Calculated properties

We ran DFT-r2SCAN on AcBO₃ in No. 11 and found that its density is 6.78 g/cm³, its energy above competing phases is 16 meV/atom and its cohesive energy is 7.00 eV/atom.